DFT results

Task: estimate the HISS result for Cd3HgSeTe3 (R3m, No. 160).
Answer: unit-cell volume (hexagonal axes) 795.2 Å³ and number of atoms in the cell 24